Simulation summary

I4/mmm Ba2SnO4 (001) on top of F-43m InP (100) by r²SCAN+rVV10 -> work of separation per unit area 0.94 J m⁻², shortest interatomic distance across the interface 2.17 Å, interface dipole (ID) -2.20 eV
F-43m AlP (110) on top of Pmc21 ScAlN2 (110) [wurtzite (10-10)] by r²SCAN+rVV10 -> work of separation per unit area 1.55 J m⁻², shortest interatomic distance across the interface 1.89 Å, interface dipole (ID) 2.44 eV